At the LDA level, MoRu2IrO8 (Pm) shows a total magnetic moment of 0.24 μB/formula unit.
At the r2SCAN level, MgBO2F (P2_1/c, no. 14) shows a total magnetic moment of 0.00 μB/formula unit.
At the r2SCAN level, Zr2Ru3OsSi2 (Pn-3m) shows a total magnetic moment of 0.00 μB/formula unit.
According to r²SCAN+D4, Bi2Te (P-3m1, no. 164) has a total magnetic moment of 0.00 μB/formula unit.
At the vdW-DF-cx level, SbTe2 (P-3m1, no. 164) shows a total magnetic moment of 0.00 μB/formula unit.
At the r²SCAN+rVV10 level, cubic Laves phase TaBe2 shows a total magnetic moment of 0.00 μB/formula unit.
According to r2SCAN, ScCu2Zn4 (I4/mmm, no. 139) has a total magnetic moment of 0.00 μB/formula unit.
According to r2SCAN, Ti3Ni2Al (Pmc2_1, no. 26) has a total magnetic moment of 0.00 μB/formula unit.